Calculated properties

r2SCAN run on CrNiAl2 (P4/mmm) finished: ε′(633 nm) = 7.0, ε″(633 nm) = 22
HSE06 run on SbCl5 (P63/mmc) finished: computed smallest valence-to-conduction band separation at the same k-point = 2.91 eV
r2SCAN + spin-orbit coupling run on Cs2LiScI6 (P-3m1), conduction-band electrons finished: Seebeck coefficient at 900 K and a carrier concentration of 1e+18 cm⁻³ = -776 μV K⁻¹, Seebeck coefficient at 900 K and a carrier concentration of 1e+19 cm⁻³ = -577 μV K⁻¹, Seebeck coefficient at 900 K and a carrier concentration of 1e+20 cm⁻³ = -379 μV K⁻¹, Seebeck coefficient at 900 K and a carrier concentration of 1e+21 cm⁻³ = -185 μV K⁻¹
ensemble Monte Carlo (on r2SCAN's valleys corrected by HSE06) run on Hg2CdZnSeS3 (P1) finished: (v_peak − vd(2E_peak))/v_peak for electrons = 31 %, maximum of the electron velocity–field curve = 2.08 10⁷ cm/s, field strength at which the electron drift velocity rises to 90% of its maximum = 24 kV/cm, Monte Carlo electron mobility along the field = 910 cm²/Vs, electron peak-velocity field = 31 kV/cm, average electron velocity over the first 50 nm at 100 kV/cm = 3.67 10⁷ cm/s